DFT results

the tetragonal K2(N3)Br(102) surface (No. 127) was studied in DFT (r2SCAN) (remark: on (102), next to N), where its r²SCAN co-adsorption energy of adjacent H2 fragments equals 0.07 eV.